Calculated properties

With PBEsol+DMFT at 600 K, we obtain for LaNiO3 [Pnma] (double counting: following, kelvin: 600) a magnetic ions' share of the states at the poorer edge of the gap by DMFT, taken as 0 if there is no gap or a wide band sets it of 0.0 %. Calculations on rutile niobium dioxide [P4$_2$/mnm] (double counting: following, kelvin: 1200) with PBEsol+DMFT at 1200 K yield a magnetic ions' share of the states at the poorer edge of the gap by DMFT, taken as 0 if there is no gap or a wide band sets it of 0.0 %. Calculations on SrCo$_2$H$_6$ [P$\bar{3}$1m] (double counting: fixed, kelvin: 600) with PBEsol+DMFT at 600 K with a fixed double counting yield a magnetic ions' share of the states at the poorer edge of the gap by DMFT, taken as 0 if there is no gap or a wide band sets it of 0.0 %. With PBEsol+DMFT at 600 K, we obtain for Cr$_3$O$_5$ [C2/c] (double counting: following, kelvin: 600) a magnetic ions' share of the states at the poorer edge of the gap by DMFT, taken as 0 if there is no gap or a wide band sets it of 0.0 % and a mean lasting moment of the Cr atoms by DMFT of 2.6 μB. With PBEsol+DMFT at 600 K with a fixed double counting, we obtain for Co3Ni4Sn [Fmmm] (double counting: fixed, kelvin: 600) a magnetic ions' share of the states at the poorer edge of the gap by DMFT, taken as 0 if there is no gap or a wide band sets it of 0.0 % and a mean lasting moment of the Co atoms by DMFT of 1.1 μB. Calculations on LiCr$_2$O$_4$ [Pmc2$_1$] (double counting: following, kelvin: 600) with PBEsol+DMFT at 600 K yield a magnetic ions' share of the states at the poorer edge of the gap by DMFT, taken as 0 if there is no gap or a wide band sets it of 62 % and a mean lasting moment of the Cr atoms by DMFT of 2.4 μB. With PBEsol+DMFT at 600 K with a fixed double counting, we obtain for YCo5 [P6/mmm] (double counting: fixed, kelvin: 600) a magnetic ions' share of the states at the poorer edge of the gap by DMFT, taken as 0 if there is no gap or a wide band sets it of 0.0 % and a mean lasting moment of the Co atoms by DMFT of 0.7 μB.